{"compound": "AlIn3Sb4", "space_group": "Pm-3m", "method": "DFT-PBEsol", "unit cell volume [Å³]": 211.9, "number of formula units Z": 1}
{"compound": "NiCuGa", "space_group": "Amm2", "method": "r²SCAN+rVV10", "unit cell volume [Å³]": 165.6, "number of formula units Z": 4, "volume per atom [Å³]": 13.80}
{"compound": "MgScHfTiO6", "space_group": "R3", "method": "DFT-r2SCAN", "unit cell volume (hexagonal axes, Z = 3) [Å³]": 337.2}
{"compound": "In4Te2SeS", "space_group": "P3m1", "method": "PBE+D3(BJ)", "unit cell volume [Å³]": 252.8, "number of atoms in the cell": 8}
{"compound": "LiTiIrSi", "space_group": "F-43m", "method": "mBEEF", "unit cell volume (16 atoms) [Å³]": 206.5}
{"compound": "Mg4NiAg3Sb4", "space_group": "P-43m", "method": "DFT-PBEsol", "unit cell volume [Å³]": 256.2, "number of formula units Z": 1, "volume per atom [Å³]": 21.35}
{"compound": "HfZrGeSiO8", "space_group": "P-1", "method": "DFT-r2SCAN", "unit cell volume [Å³]": 127.2, "number of atoms in the cell": 12}
{"compound": "Mg4Co7Ge", "space_group": "P-3m1", "method": "DFT-r2SCAN", "unit cell volume (Z = 1) [Å³]": 162.0, "volume per atom [Å³]": 13.50}
{"compound": "SrLu2S4", "space_group": "Pnma", "method": "DFT-r2SCAN", "unit cell volume [Å³]": 656.6, "number of formula units Z": 4}
{"compound": "TiHfN2", "space_group": "R-3m", "method": "DFT-r2SCAN", "unit cell volume (hexagonal axes) [Å³]": 127.1, "number of formula units Z": 3}
{"compound": "Hf2CN", "space_group": "R-3m", "method": "MACE-MPA-0 (machine-learned potential)", "unit cell volume (hexagonal axes, Z = 6) [Å³]": 290.2}
{"compound": "Mn5S6", "space_group": "C2/m", "method": "DFT-r2SCAN", "unit cell volume [Å³]": 390.7, "number of formula units Z": 2}
{"compound": "Ca2PH", "space_group": "P3m1", "method": "PET-OMat-S (machine-learned potential)", "unit cell volume [Å³]": 98.74, "number of formula units Z": 1, "volume per atom [Å³]": 24.69}
{"compound": "Rb2As3", "space_group": "Fmmm", "method": "r²SCAN+rVV10", "unit cell volume (Z = 8) [Å³]": 1379}
{"compound": "vanadium(III) oxyfluoride (VOF)", "space_group": "P213", "method": "r²SCAN+rVV10", "unit cell volume [Å³]": 117.2, "number of formula units Z": 4}
{"compound": "NbCr3Al2C2", "space_group": "P3m1", "method": "HISS", "unit cell volume (8 atoms) [Å³]": 91.64}
{"compound": "tetragonal lanthanum fluoride selenide", "method": "SCAN+rVV10", "unit cell volume [Å³]": 122.2, "number of formula units Z": 2}
{"compound": "ScAuTe2", "space_group": "R-3m", "method": "MACE-MPA-0 (machine-learned potential)", "unit cell volume (hexagonal axes, 12 atoms) [Å³]": 321.3}
{"compound": "Na2ZnBr4", "space_group": "Pnma", "method": "r²SCAN+rVV10", "unit cell volume (28 atoms) [Å³]": 802.8}
{"compound": "CsTe2O6", "space_group": "Fd-3m", "method": "DFT-PBE", "unit cell volume (72 atoms) [Å³]": 1183}
{"compound": "FeNi7", "space_group": "Cmmm", "method": "PET-OMat-S (machine-learned potential)", "unit cell volume [Å³]": 173.9, "number of atoms in the cell": 16}
{"compound": "ScAlN2", "space_group": "P-4m2", "method": "WC", "unit cell volume [Å³]": 49.47, "number of atoms in the cell": 4}
{"compound": "CoNiCu", "space_group": "I4mm", "method": "PET-OMat-S (machine-learned potential)", "unit cell volume (Z = 2) [Å³]": 66.87, "volume per atom [Å³]": 11.14}
{"compound": "VRhAu", "space_group": "I4mm", "method": "DFT-PBEsol", "unit cell volume [Å³]": 87.64, "number of atoms in the cell": 6}
{"compound": "Hf2Rh5In", "space_group": "Pbam", "method": "DFT-r2SCAN", "unit cell volume (Z = 2) [Å³]": 252.5}
{"compound": "Ti3O4", "space_group": "Fmmm", "method": "DFT-r2SCAN", "unit cell volume [Å³]": 279.2, "number of atoms in the cell": 28, "volume per atom [Å³]": 9.972}
{"compound": "TlHgSbTe3", "space_group": "Cmcm", "method": "r²SCAN+rVV10", "unit cell volume [Å³]": 764.4, "number of atoms in the cell": 24, "volume per atom [Å³]": 31.85}
{"compound": "Al2Ga2MgZnO8", "space_group": "Imm2", "method": "MACE-MPA-0 (machine-learned potential)", "unit cell volume [Å³]": 287.2, "number of atoms in the cell": 28}
{"compound": "ZnY3C", "space_group": "Pm-3m", "method": "AM05", "unit cell volume [Å³]": 112.6, "number of formula units Z": 1}
{"compound": "V4C3", "space_group": "Cmmm", "method": "GFN1-xTB (tight binding)", "unit cell volume [Å³]": 136.1, "number of atoms in the cell": 14}
{"compound": "Pt8Sn", "space_group": "I4/mmm", "method": "PET-OMat-S (machine-learned potential)", "unit cell volume [Å³]": 288.8, "number of formula units Z": 2}
{"compound": "CdHgZn2Se4", "space_group": "Pm", "method": "DFT-HSE06", "unit cell volume [Å³]": 208.0, "number of atoms in the cell": 8}